## F1 O2 V1 (#9)
r2SCAN+rVV10 results
density: 3.62 g/cm³
cohesive energy: 5.55 eV/atom

## Cu1 S2 Zn1 (#160)
DFT (r2SCAN) results
calculated band gap: 0.00 eV